{"formula": "ordered Mg2Si0.75Ge0.25", "sg": "Pm-3m", "xc": "LDA", "mean coefficient of linear thermal expansion at T = 300 K [ppm/K]": 13.94, "Grüneisen constant γ at 300 K": 1.356, "heat capacity at 300 K under constant pressure [J/(mol K)]": 68.85, "S at 298.15 K [J/(mol K)]": 78.54}
{"formula": "B1 SrSe", "xc": "PBE", "mean coefficient of linear thermal expansion at T = 300 K [ppm/K]": 15.58, "Grüneisen constant γ at 300 K": 1.498, "heat capacity at 300 K under constant pressure [J/(mol K)]": 49.64, "S at 298.15 K [J/(mol K)]": 83.36}
{"formula": "Mg3LuSc2", "sg": "P-3m1", "xc": "PBEsol", "mean coefficient of linear thermal expansion at T = 300 K [ppm/K]": 14.11, "Grüneisen constant γ at 300 K": 1.238, "heat capacity at 300 K under constant pressure [J/(mol K)]": 147.84, "S at 298.15 K [J/(mol K)]": 210.18}
{"formula": "Na", "sg": "P6_3/mmc", "xc": "PBEsol", "remark": "doubtful", "mean coefficient of linear thermal expansion at T = 300 K [ppm/K]": 55.10, "linear thermal expansion coefficient perpendicular to the c axis at 300 K [ppm/K]": 42.40, "linear expansion coefficient α_∥c at 300 K [ppm/K]": 80.52, "Grüneisen constant γ at 300 K": 1.124, "heat capacity at 300 K under constant pressure [J/(mol K)]": 26.25, "S at 298.15 K [J/(mol K)]": 48.19, "expt.": "Na (Im-3m): linear thermal expansion coefficient 71 10⁻⁶/K (253 to 373 K), Grüneisen parameter 1.25 (293 K, from expansion), standard entropy 51.05 J/(mol K) (298 K); Na (bcc, Im-3m): linear thermal expansion coefficient 70.6 10⁻⁶/K, linear thermal expansion coefficient 72 10⁻⁶/K (273 to 373 K); Na (phase not stated): heat capacity 28.2 J/(mol K) (mean value used from 25 C to melting point)"}
{"formula": "K4ZnP2", "sg": "R-3m", "xc": "PET-OMAD-S (machine-learned potential)", "mean coefficient of linear thermal expansion at T = 300 K [ppm/K]": 28.07, "linear thermal expansion coefficient perpendicular to the c axis at 300 K [ppm/K]": 34.61, "linear expansion coefficient α_∥c at 300 K [ppm/K]": 15.00, "Grüneisen constant γ at 300 K": 1.238, "heat capacity at 300 K under constant pressure [J/(mol K)]": 172.34, "S at 298.15 K [J/(mol K)]": 291.27}
{"formula": "BaSrMo2O8", "sg": "I-4", "xc": "PET-OMAD-S (machine-learned potential)", "mean coefficient of linear thermal expansion at T = 300 K [ppm/K]": 13.55, "Grüneisen constant γ at 300 K": 1.232, "heat capacity at 300 K under constant pressure [J/(mol K)]": 236.6, "S at 298.15 K [J/(mol K)]": 292.8}
{"formula": "Li4Zn4As3P", "sg": "P-43m", "xc": "PET-OMAD-S (machine-learned potential)", "mean coefficient of linear thermal expansion at T = 300 K [ppm/K]": 16.27, "Grüneisen constant γ at 300 K": 1.311, "heat capacity at 300 K under constant pressure [J/(mol K)]": 274.6, "S at 298.15 K [J/(mol K)]": 344.6}
{"formula": "Ca2TeSe", "sg": "P4/mmm", "xc": "LDA", "mean coefficient of linear thermal expansion at T = 300 K [ppm/K]": 15.30, "Grüneisen constant γ at 300 K": 1.566, "heat capacity at 300 K under constant pressure [J/(mol K)]": 97.68, "S at 298.15 K [J/(mol K)]": 150.28}